Compound & Space group & System & Theory & Remark & Result \\
\hline
monoclinic CdSnZn₂Te₄ & C2/m, monoclinic & - & PBEsol & - & formation energy -0.23 eV per atom \\
orthorhombic TbB₃O₆ (terbium metaborate) & Pbcn, orthorhombic & at 300 K & r²SCAN & - & lattice thermal conductivity 5.7 W/(m K); isotopically pure lattice thermal conductivity 5.9 W/(m K); lattice thermal conductivity in 100 nm grains 4.4 W/(m K); lattice thermal diffusivity 2.4 mm²/s; isochoric heat capacity 2.39 MJ/(m³ K); heat capacity weighted anharmonic linewidth percent of frequency 1.6 \\
RhNi2Mg3 & P4/mmm & - & r²SCAN & - & volume 14.1 Å³ per atom \\
orthorhombic VIr₃ & Pmmn, orthorhombic & - & r²SCAN & - & field gradient Vzz (V) 1.46 ×10²¹ V/m²; field gradient's asymmetry (V) 0.29; quadrupole coupling size (V) 1.84 MHz; highest NQR line (V) 0.391 MHz \\
Pb2SO & Pmc21 & - & TASK & - & electron effective mass 0.40 electron masses \\
monoclinic Ag₂HgGeTe₃Se & Cm, monoclinic & n-type carriers & r2SCAN + SOC & The undoped crystal's own electrons and holes change the coefficient by 10 μV/K or more up to 10¹⁸ per cm³ at 300 K, up to 10¹⁹ at 600 K and up to 10¹⁹ at 900 K, and the second set's often at heavier doping and lower temperature too. Those values hang on the gap, and on giving electrons and holes the same relaxation time. r2SCAN usually makes a gap too narrow. HSE06 gives these bands a gap of 0.38 eV & Seebeck coefficient at 600 K (doping 1e+18 per cm³) -108 μV/K; Seebeck coefficient at 600 K (doping 1e+19 per cm³) -180 μV/K; Seebeck coefficient at 600 K (doping 1e+20 per cm³) -122 μV/K \\
tetragonal MgAg₂SnSe₄ & P-42m, tetragonal & +3% uniaxial strain along [001] & PET-MAD-S 1.6 (machine-learned potential) & - & volume 27.5 Å³ per atom \\
orthorhombic YFe₂In & Pmma, orthorhombic & - & r²SCAN & - & plasma frequency 3.44 eV; rms Fermi velocity 3.77 ×10⁵ m/s; resistivity times mean free path 18.0 ×10⁻¹⁶ Ω m²; lowest plasma frequency 3.19 eV; highest plasma frequency 3.84 eV; resistivity times mean free path along best axis 15.8 ×10⁻¹⁶ Ω m² \\
monoclinic KS₃ & P2₁/c, monoclinic & - & r2SCAN+rVV10 & - & elastic constant (C44) 8.4 GPa; elastic constant (C55) 5.3 GPa; elastic constant (C66) 5.1 GPa; elastic constant (C15) -1.2 GPa; elastic constant (C25) -0.4 GPa; elastic constant (C35) 2.3 GPa \\
orthorhombic Na₂LiUSe₄ & Fmmm, orthorhombic & - & r²SCAN & - & energy above hull 28 meV/atom; cohesive energy 3.83 eV/atom; density 5.21 g/cm³; formation energy with spin-orbit coupling -1.429 eV/atom \\
C6H12O4S & P21 & - & r2SCAN+rVV10 & - & elastic constant (C11) 29.1 GPa; elastic constant (C12) 13.5 GPa; elastic constant (C13) 12.6 GPa; elastic constant (C22) 69.8 GPa; elastic constant (C23) 13.1 GPa; elastic constant (C33) 31.4 GPa \\
TlLaS2 & R-3m & - & r2SCAN+rVV10 & - & density 5.86 g/cm³; energy above competing phases 8 meV/atom; cohesive energy 4.92 eV/atom \\